Computed values

Q: What does MACE-MPA-0+D3(BJ) (machine-learned potential) give for sodium metaphosphate [R-3c]?
A: The volume of the unit cell (hexagonal axes, Z = 6) is 245.2 Å³ and the volume per atom is 8.172 Å³.

Q: What does r²SCAN+D3(BJ) give for Sc₃GaN [P6₃/mmc]?
A: The volume of the unit cell is 168.7 Å³ and the number of atoms in the cell is 10.